{"compound": "hexagonal strontium sulphide (SrS)", "space_group": "P63/mmc", "method": "hybrid DFT (HSE06)", "volume of the conventional unit cell [Å³]": 110.2, "number of formula units Z": 2}
{"compound": "RuAl2", "space_group": "Fddd", "method": "DFT (r2SCAN)", "volume of the conventional unit cell [Å³]": 329.5, "number of formula units Z": 8}
{"compound": "orthorhombic CuPd2La2", "space_group": "Immm", "method": "PET-OMat-S (machine-learned potential)", "volume of the conventional unit cell [Å³]": 225.5, "number of formula units Z": 2}
{"compound": "orthorhombic Na2GeBrCl3", "space_group": "Amm2", "method": "hybrid DFT (HSE06)", "volume of the conventional unit cell [Å³]": 374.9, "number of atoms in the cell": 14}
{"compound": "orthorhombic MoVLiCl6", "space_group": "Fdd2", "method": "DFT (PBE)", "volume of the conventional unit cell [Å³]": 1603, "number of atoms in the cell": 72}
{"compound": "monoclinic PdF5", "space_group": "C2/c", "method": "rev-vdW-DF2", "volume of the conventional unit cell [Å³]": 297.8, "number of atoms in the cell": 24}
{"compound": "B2Al3InN6", "space_group": "P1", "method": "DFT (PBEsol)", "volume of the conventional unit cell [Å³]": 112.9, "number of atoms in the cell": 12}
{"compound": "monoclinic Sb2OSSe", "space_group": "C2/m", "method": "HSE06+D3", "volume of the conventional unit cell (20 atoms) [Å³]": 455.8}